DFT results

compound & space group & case & method & remark & result \\
\hline
BaSr2Mg & P4mm, no. 99 & - & PET-OMAD-S (machine-learned potential) & - & elastic stiffness c44 12.38 GPa; νH 0.232; longitudinal sound speed in the polycrystalline material 2.746 km/s; transverse elastic wave velocity in the polycrystal 1.623 km/s; Debye characteristic temperature from elastic data 149.8 K \\
NaBiO2 & C2/c, no. 15 & - & r²SCAN & - & Bi 6s orbital occupancy per atom 1.6; Bi 6s-band center vs. VBM (occupied states) -8.64 eV; Bi 6p orbital occupancy per atom 1.5; Bi 6p-band center vs. VBM (occupied states) -3.57 eV; O 2p orbital occupancy per atom 5.1; O 2p-band center vs. VBM (occupied states) -2.45 eV \\
RuTaO4 (112) & I4_1md, no. 109 & - & r²SCAN & - & specific surface energy 1.6 J/m^2 \\
C18H12N6NiS4 & P-1 & at 1 GPa & rVV10 & without LO-TO splitting & top zone-centre optical mode 3280 cm^-1 \\
TaTiSi & I4/mmm, no. 139 & on the lattice of ZrTiSi & r²SCAN & - & theoretical band gap Eg 0.0 eV \\
CuNi2SbO6 & P1, no. 1 & - & r2SCAN+U & - & formation energy from the elements -1.2 eV/atom \\
Ru2Zn3Sn2 & Pnma, no. 62 & - & r²SCAN & - & second-order elastic constant C44 80.3 GPa; second-order elastic constant C55 65.2 GPa; second-order elastic constant C66 60.2 GPa \\
Mn3(P2O7)2 & P-1, no. 2 & - & r2SCAN+U & - & Weiss constant θ 303 K \\
AgSn2GeAs4 & I-42m & - & r2SCAN+rVV10 & - & free-carrier plasma frequency 3.31 eV; rms Fermi velocity ⟨v_F²⟩^(1/2) 6.37 ×10⁵ m/s; ρλ 29.6 ×10⁻¹⁶ Ω m²; plasma frequency along the direction where it is lowest 2.83 eV; maximum Drude plasma frequency 3.52 eV; best-axis ρλ 26.9 ×10⁻¹⁶ Ω m² \\
RhCu4 & I4/m & - & HSE & - & electronic DOS in a window of about ±0.4 eV centered on the Fermi energy 0.287 states/eV per atom \\
SrBi3 & Immm, no. 71 & - & r2SCAN+rVV10 & - & unscreened Drude plasma frequency ħω_p 5.32 eV; smallest principal Drude plasma energy ħω_p 3.26 eV; ħω of the lowest plasmon 13.11 eV; −ε1/ε2 at 633 nm 0.44; αs (opaque sample) 33 %; T_vis of a 10 nm film 21 % \\
La3Si2 & P4/mbm, no. 127 & - & GGA-PBEsol & - & electronic DOS in a window of about ±0.2 eV centered on the Fermi energy 1.131 states/eV per atom \\
Ni2TaO4 & P2/m & double counting: fixed, bands: r2scan, kelvin: 600 & r2SCAN+DMFT at 600 K with a fixed double counting, paramagnetic & - & largest screened local moment along one axis from paramagnetic DMFT 1.80 μB; maximum instantaneous local moment along a single axis (DMFT) 1.85 μB \\
NaTlIrF6 & P-31c & - & HSE & - & largest absolute integrated magnetization in any Ir atomic sphere 0.55 μB \\
BaLaCuTeSe2 & Pnma, no. 62 & - & r2SCAN+rVV10 & - & Ba 5p orbital occupancy per atom 6.0; Ba 5p-band center vs. VBM (occupied states) -13.09 eV; La 5d orbital occupancy per atom 1.8; La 4f orbital occupancy per atom 0.2; La 4f-band center vs. VBM (occupied states) -1.52 eV; Cu 3d orbital occupancy per atom 9.8 \\
Li3Mg2OsO6 & C2/m & - & r²SCAN & - & electron effective mass at 4° from the a axis 2.0 m0; conduction-band effective mass along b 18 m0; electron effective mass at 4° from the normal to the ab plane 18 m0 \\